| formula | space group | method | cell volume (hexagonal axes, 12 atoms) [Å³] |
|---|---|---|---|
| delafossite AlAuO2 | R-3m | SevenNet-0 (machine-learned potential) | 138.3 |